| Crystal | Symmetry | Theory | Remark | Result |
|---|---|---|---|---|
| Cs₂LiCo(CN)₆ | Fm3̄m | r2SCAN+rVV10 | - | total spin moment per formula unit 0.00 μB |
| CoCu | R3̄m | DFT (PBEsol) | other calculations of this phase find no net moment | total spin moment 1.56 μB per formula unit |
| NbVS₅ | P2₁/m | r2SCAN+rVV10 | - | magnetic moment 1.51 μB per formula unit |
| Tb₂Er₂Fe₂NiCuC₄ | P4̄m2 | DFT (r2SCAN) | 4f moments left out | magnetic moment 0.00 μB/formula unit |
| TiAgF₆ | P1̄ | PBEsol+SOC | other calculations of this phase find no net moment | total magnetic moment per formula unit 0.99 μB |
| RbCoGe₃O₈ | C2 | PBE+U | - | total magnetic moment per formula unit 0.00 μB |
| Li24CrNb7O28 | P1 | DFT (r2SCAN) | the magnetic order is undecided | magnetic moment 3.0 μB/formula unit |
| Tl4Sb4TeS7 | P1 | vdW-DF-cx | - | magnetic moment per formula unit 0.00 μB |
| YCoNb₂O₈ | P2/c | DFT (r2SCAN) | - | net moment per formula unit 0.00 μB |
| VCrSnC | P3̄m1 | DFT (PBEsol) | another spin order may be lower | net magnetic moment 1.15 μB per formula unit |
| VZr₂Pt₂S₁₀ | P3̄m1 | HSE06+D3(BJ) | another spin order may be lower | magnetic moment 1.01 μB per formula unit |
| Ni₉O₁₀ | P1̄ | DFT (r2SCAN) | - | total magnetic moment 0.00 μB per formula unit |
| Tl₄Ge₈S₃ | P3̄m1 | r2SCAN+rVV10 | - | total magnetic moment per formula unit 0.00 μB |
| CsYTe₂ | P6₃/mmc | r2SCAN+rVV10 | - | total spin moment 0.00 μB per formula unit |
| NiCo5O12 | C2/m | r2SCAN+U+rVV10 | - | total magnetic moment per formula unit 0.00 μB |
| manganostibite (Mn₇SbO₈(AsO₄)) | - | r2SCAN+U | the magnetic order is undecided | total spin moment 5.00 μB per formula unit |
| RhCo₄NiGa₂ | R3̄m | DFT (PBEsol) | another spin order may be lower | magnetic moment 5.90 μB per formula unit |
| Ti₂CrCoPt₂Al₂ | P4̄m2 | DFT (r2SCAN) | doubtful | net magnetic moment 1.00 μB/formula unit |
| CaYTl | P63/mmc | DFT (r2SCAN) | - | total spin moment 0.00 μB/formula unit |
| Fe₄Co | I4/m | DFT-LDA | - | magnetic moment per formula unit 11.79 μB |
| L21 Pd₂HfGa | - | hybrid DFT (HSE06) | - | total magnetization 0.25 μB per formula unit |
| CrTaF₇ | Imma | r2SCAN+rVV10 | - | net moment per formula unit 0.00 μB |
| Li₄AlNbO₆ | C2 | DFT (r2SCAN) | - | total magnetic moment per formula unit 0.00 μB |
| Li₂ZnGeTe₄ | I4̄ | DFT (r2SCAN) | - | magnetic moment 0.00 μB/formula unit |